DFT results

## Ag₁₁NaSb₄O₁₆ (space group P2, monoclinic)
r2SCAN results
unit cell volume: 442.8 Å³
number of atoms in the cell: 32
volume per atom: 13.84 Å³

## SnHgP₂Se₆ (space group P1̄, triclinic)
r2SCANh results
unit cell volume (20 atoms): 553.8 Å³

## rock salt lead telluride
PET-OMat-S (machine-learned potential) results
unit cell volume (8 atoms): 283.9 Å³
volume per atom: 35.49 Å³

## PrN2 (space group I4/mmm)
r2SCAN results
unit cell volume (Z = 2): 83.70 Å³
volume per atom: 13.95 Å³

## SrN₆ (space group Fddd, orthorhombic)
PET-MAD-S 1.6 (machine-learned potential) results
unit cell volume (Z = 8): 837.4 Å³

## MoW₂Nb₂ (space group Fmm2, orthorhombic)
PET-OMAD-S (machine-learned potential) results
unit cell volume (Z = 4): 326.1 Å³

## Be₂CuNaAs₂ (space group P3̄m1, trigonal)
HSEsol results
unit cell volume: 93.06 Å³
number of formula units Z: 1

## MnReTbGe₂ (space group Imma, orthorhombic)
PBE results
unit cell volume (Z = 4): 353.6 Å³

## In2PAs (space group Pca21)
PBEsol results
unit cell volume: 387.8 Å³
number of formula units Z: 4

## GaInAsBi (space group R3m, rhombohedral)
LDA results
unit cell volume (hexagonal axes, Z = 3): 353.7 Å³

## tetragonal potassium azide
r2SCAN results
unit cell volume: 261.1 Å³
number of formula units Z: 4

## InMg₃Ba₂ (space group R3̄m, rhombohedral)
AM05 results
unit cell volume (hexagonal axes): 568.6 Å³
number of atoms in the cell: 18
volume per atom: 31.59 Å³

## VSr₃N₃ (space group Cmcm, orthorhombic)
r2SCAN results
unit cell volume: 523.0 Å³
number of atoms in the cell: 28

## LaMg4Al2 (space group Cmmm)
r2SCAN results
unit cell volume (Z = 2): 332.5 Å³
volume per atom: 23.75 Å³

## LuAlO₃ (space group P6̄m2, hexagonal)
r2SCAN results
unit cell volume: 69.96 Å³
number of atoms in the cell: 5

## Sr₂SO₅ (space group C2, monoclinic)
LAK results
unit cell volume (Z = 2): 251.1 Å³
volume per atom: 15.70 Å³

## Tl₂HSeBr (space group P2₁/m, monoclinic)
MACE-MPA-0 (machine-learned potential) results
remark: doubtful: it relaxed to a cell whose proportions differ from the given one's by over 8%
unit cell volume (Z = 2): 309.9 Å³

## sodium scandium tetrafluoride (space group P3, trigonal)
r2SCAN results
unit cell volume (Z = 3): 189.5 Å³

## Al₂BeMgCu₂Te₄Se₂ (space group P2, monoclinic)
HSE06 results
unit cell volume (12 atoms): 305.8 Å³
volume per atom: 25.48 Å³

## W₂Se₃Te (space group P3m1, trigonal)
PBE+D3(BJ) results
unit cell volume: 125.4 Å³
number of formula units Z: 1

## ZnNbB₄ (space group Immm, orthorhombic)
r2SCAN results
unit cell volume: 110.9 Å³
number of formula units Z: 2

## Sr₂V₃O₁₈Se₅ (space group Pnma, orthorhombic)
PBE results
unit cell volume: 1712 Å³
number of atoms in the cell: 112
volume per atom: 15.29 Å³

## CuAgW (space group I4mm, tetragonal)
PBEsol results
unit cell volume (6 atoms): 86.78 Å³

## SiAs₄Te₇ (space group P3̄m1, trigonal)
r2SCAN+D4 results
unit cell volume (Z = 1): 330.2 Å³